First-principles data

Within r2SCAN meta-GGA, CoCe3C4 (space group No. 71) is found to have a maximum local magnetic moment of 1.53 μ_B, a saturation magnetic polarisation Js of 0.00 T, an absolute value of the spin polarization at EF of 0.00 % and an energy change from FM to the most stable non-FM ordering of -55 meV per magnetic atom. Within HSE06+D3, RuCrO5 (space group No. 85) is found to have a maximum local magnetic moment of 0.81 μ_B and a saturation magnetic polarisation Js of 0.00 T. Within r2SCAN meta-GGA, TaAu2F3 (space group No. 6) is found to have a maximum local magnetic moment of 0.12 μ_B, a saturation magnetic polarisation Js of 0.00 T, an absolute value of the spin polarization at EF of 1 % and an energy change from FM to the most stable non-FM ordering of 7 meV per magnetic atom. Fe3Pd5 (space group Cmmm) was studied in r2SCAN meta-GGA, where its maximum local magnetic moment equals 3.43 μ_B, its saturation magnetic polarisation Js equals 1.20 T, its absolute value of the spin polarization at EF equals 56 % and its energy change from FM to the most stable non-FM ordering equals 25 meV per magnetic atom. Within r2SCAN meta-GGA, Ti6Ga2C (space group P-3m1) is found to have a maximum local magnetic moment of 0.28 μ_B, a saturation magnetic polarisation Js of 0.00 T, an absolute value of the spin polarization at EF of 0.00 % and an energy change from FM to the most stable non-FM ordering of -5 meV per magnetic atom. TcAlLaSrO6 (space group No. 51) was studied in r2SCAN meta-GGA, where its maximum local magnetic moment equals 1.51 μ_B, its saturation magnetic polarisation Js equals 0.00 T and its energy change from FM to the most stable non-FM ordering equals -234 meV per magnetic atom. Within r2SCAN meta-GGA, Mg23Ce6Si (space group No. 225) (remark: the magnetic order is undecided) is found to have a maximum local magnetic moment of 1.04 μ_B, a saturation magnetic polarisation Js of 0.12 T, an absolute value of the spin polarization at EF of 17 % and an energy change from FM to the most stable non-FM ordering of 1 meV per magnetic atom. Within r2SCAN meta-GGA, PbTlO3 (space group No. 148) (remark: the magnetic order is undecided) is found to have a maximum local magnetic moment of 0.07 μ_B, a saturation magnetic polarisation Js of 0.04 T and an absolute value of the spin polarization at EF of 23 %.